With r2SCAN+U, we obtain for ZrWO₄ (R-3m) (temperature: 300) a share of the heat-carrying phonons' scattering that is by four-phonon collisions in r2SCAN+U at 300 K of 4 % and a free path beyond which half of the heat is carried at 300 K by the Boltzmann equation in r2SCAN+U of 37.2 nm.